Calculated properties

Compound; Symmetry; Theory; Remark; Result
rhombohedral Mn₂Ni₂SiAs; R3m, rhombohedral; r2SCAN meta-GGA; -; "unit cell volume (hexagonal axes, Z = 3) 253.4 Å³; volume per atom 14.08 Å³"
tetragonal BiZnO₂F; P4mm, tetragonal; r2SCAN+D4; -; "volume of the conventional unit cell 71.30 Å³; number of atoms in the cell 5"
Cs2CdGe3S8; P212121; DFT (PBEsol); -; unit cell volume (Z = 4) 1604 Å³
monoclinic niobium molybdenum selenide NbMoSe₄; Cm, monoclinic; PBE+D3(BJ); -; unit cell volume (Z = 2) 241.0 Å³
tetragonal rubidium rhodium germanide RbRh₂Ge₂; I4/mmm, tetragonal; r2SCAN meta-GGA; -; cell volume (Z = 2) 228.6 Å³
tetragonal ZnWO₂Cl₄; I-4m2, tetragonal; optB86b-vdW; -; cell volume (16 atoms) 354.4 Å³
trigonal W₂MnTe₄Se₂; P3m1, trigonal; rVV10; not the ground state; "cell volume 229.2 Å³; number of formula units Z 1"
cubic barium dysprosium bismuth oxide Ba₂DyBiO₆; Fm-3m, cubic; r2SCAN meta-GGA; -; "conventional cell volume 638.0 Å³; number of formula units Z 4"
WS3; P6/mmm; PBE+D3(BJ); -; "unit-cell volume (12 atoms) 328.8 Å³; volume per atom 27.40 Å³"
cubic tantalum vanadium tungsten carbide Ta₃V₂WC; Fd-3m, cubic; DFT (PBEsol); -; "unit cell volume 1604 Å³; number of formula units Z 16"
hexagonal intermetallic WMoRu₆; P-6m2, hexagonal; MACE-MPA-0 (machine-learned potential); -; "conventional cell volume 115.9 Å³; number of formula units Z 1; volume per atom 14.48 Å³"
Sc2Ge2O7; P41212; r2SCAN meta-GGA; -; "conventional cell volume 508.2 Å³; number of atoms in the cell 44; volume per atom 11.55 Å³"
monoclinic ordered Hf₀.₅Ti₀.₅NbSi₂; Pm, monoclinic; r2SCAN meta-GGA; -; "volume of the conventional unit cell 124.4 Å³; number of atoms in the cell 8"
orthorhombic zirconium palladium germanide ZrPdGe; Pnma, orthorhombic; DFT (PBEsol); -; "conventional cell volume 200.8 Å³; number of formula units Z 4"
tetragonal zinc vanadium oxide ZnV₂O₆; I4/mmm, tetragonal; DFT (PBE); -; "unit cell volume 1001 Å³; number of atoms in the cell 36"
Ag3PO4; P-43n; r2SCAN meta-GGA; -; "conventional cell volume 217.9 Å³; number of atoms in the cell 16"
rhombohedral yttrium aluminum oxide Y₃AlO₆; R-3, rhombohedral; r2SCAN+rVV10; -; "cell volume V (hexagonal axes) 777.0 Å³; number of atoms in the cell 60"
trigonal potassium erbium magnesium chloride KErMgCl₆; P-31c, trigonal; r2SCAN+rVV10; -; "volume of the unit cell 506.0 Å³; number of formula units Z 2"
In2Al2AsSb3; R3m; DFT (PBE); -; "cell volume (hexagonal axes) 760.9 Å³; number of formula units Z 3"
monoclinic copper iridium oxide Cu₂IrO₃; C2/m, monoclinic; r2SCAN meta-GGA; -; unit cell volume (24 atoms) 282.5 Å³
hexagonal intermetallic Zr₂Co₃Al; P6₃/mmc, hexagonal; PET-OMat-S (machine-learned potential); -; "volume of the unit cell (12 atoms) 172.5 Å³; volume per atom 14.37 Å³"
tetragonal intermetallic Ti₈Co₃Cu₅; P4mm, tetragonal; HSE06 hybrid DFT; doubtful; "volume of the conventional unit cell (16 atoms) 229.3 Å³; volume per atom 14.33 Å³"
In2Al2N3As; R3m; r2SCAN meta-GGA; -; cell volume (hexagonal axes, 24 atoms) 378.1 Å³
hexagonal titanium sulfide TiS; P-6m2, hexagonal; DFT (PBEsol); -; volume of the unit cell (2 atoms) 28.64 Å³
monoclinic C₇H₄N₂O₂Se; P2₁, monoclinic; r2SCAN+rVV10; -; "volume of the unit cell 369.6 Å³; number of formula units Z 2; volume per atom 11.55 Å³"
RbLu(SO4)2; P2/c; r2SCAN meta-GGA; -; unit cell volume (24 atoms) 337.4 Å³
tetragonal lead hafnium oxide Pb₂HfO₄; I4/mmm, tetragonal; r2SCAN meta-GGA; -; cell volume V (Z = 2) 215.8 Å³
trigonal intermetallic Ti₂AgCu₃; P3m1, trigonal; optB86b-vdW; -; cell volume (Z = 1) 85.85 Å³
tetragonal Ga₂SiS; I-42d, tetragonal; r2SCAN+rVV10; -; "unit cell volume 340.6 Å³; number of formula units Z 4; volume per atom 21.29 Å³"
cubic intermetallic WCo₇; Fm-3m, cubic; PET-OMat-S (machine-learned potential); -; "unit cell volume 362.1 Å³; number of formula units Z 4"
orthorhombic gallium aluminum arsenide Ga₃AlAs₄; Amm2, orthorhombic; MACE-MPA-0 (machine-learned potential); -; "unit cell volume 377.3 Å³; number of formula units Z 2; volume per atom 23.58 Å³"
rhombohedral potassium iridium fluoride KIrF₆; R-3m, rhombohedral; SevenNet-0 (machine-learned potential); -; volume of the conventional unit cell (hexagonal axes, 24 atoms) 386.8 Å³